When tetragonal HfPd₂Ag (I4/mmm, no. 139) is calculated with PET-OMat-S (machine-learned potential), the incompressibility is 157 GPa.
We ran r²SCAN on the (Fᵢ–B_Ge) defect complex in zinc blende Si₀.₅Ge₀.₅ (an ordered alloy) (remark: B_Ge–F_i(0) can rearrange into a lower defect; B_Ge–F_i can rearrange into a lower defect) and found that its E(0/2−) - E_VBM is 0.61 eV.
We ran r²SCAN on the (100) facet of orthorhombic HfV₂P (Cmcm, no. 63) (5.0 Å film) and found that its mean nearest-neighbour distance is 2.432 Å, its height difference between the highest and lowest nuclei in the film is 3.608 Å and its shortest interatomic contact is 2.331 Å.
We ran r²SCAN on Y3MgRu (Fmmm) and found that its cell volume per atom is 26 A^3/atom.
When orthorhombic LaPtGaSi (Cmcm, no. 63) is calculated with r²SCAN, the incompressibility is 110 GPa.
When trigonal Rb₂KAt₃ (P3̄m1, no. 164) is calculated with r2SCAN+rVV10, the hole effective mass m_h* in the (001) plane is 2.2 m0 and the c-axis hole mass m_h,c is 2.3 m0.
When amorphous Sb15Ge9Te56S20 is calculated with r2SCAN+rVV10 (remark: a learned potential made the glass; this method failed its lab check; its conductivities tend to be low), the k_AF (T = 600 K) is 0.134 W/(m·K).
When trigonal BaUNpS₆ (P3̄1c, no. 163) is calculated with r2SCAN+rVV10 shifted to the HSE06 gap, the calculated absorption onset energy minus bandgap is 0.09 eV, the E_onset (direct absorption, α = 10/μm) is 2.37 eV, the 589 nm absorption coefficient due to k-conserving transitions is 0.00 per μm and the ideal PCE at 0.5 μm absorber thickness (direct transitions only) is 16.4 %.
When monoclinic TlCuScCl₆ (C2, no. 5) is calculated with r2SCAN+U+rVV10, the formation energy is -1.6 eV per atom.
When a bilayer with InSe on top of ZrNI is calculated with r2SCAN+rVV10 with HSE06 band edges, the electron barrier from ZrNI into InSe is 0.172 eV.
We ran PBEsol+DMFT at 600 K on rhombohedral Cu₇In₆TiO₁₄ (R3̄, no. 148) (double counting: following, bands: pbesol, kelvin: 600) and found that its share of the density of states projected onto magnetic ions at the poorer gap edge in dynamical mean-field theory (0 if there is no gap or a wide band sets it) is 0.00 %.
When Lu4Hf3O12 (P-1) is calculated with r²SCAN, the electron effective mass m* along a direction tilted 24° from the reciprocal axis b* is 1.0 m0, the electron effective mass m_e* at 22° from c is 1.1 m0 and the effective mass of conduction electrons along a direction inclined 2° to the reciprocal lattice vector a* is 5.0 m0.
When tetragonal CaC₄O₄ (I4₁/amd, no. 141) (+1.6% uniaxial strain along [100], other dimensions held) is calculated with GGA-PBEsol, the calculated electronic band gap is 3.7 eV.
We ran GGA-PBEsol on rhombohedral ordered HgS₀.₂₅Se₀.₅Te₀.₂₅ (R3m, no. 160) (on the lattice of Cd4SSe2Te) and found that its wavenumber of the lowest-lying optical phonon at the Brillouin zone centre (negative if imaginary) is 14.45 cm^-1.
We ran r²SCAN on orthorhombic Y₂RuIrAl (Imm2, no. 44) and found that its Al 3p PDOS per atom integrated over occupied states is 2.1 and its E_F-referenced center of mass of the occupied Al 3p partial DOS is -3.08 eV.
When MgPtGa2 (Cmcm) is calculated with r²SCAN, the formation energy is -0.6 eV per atom.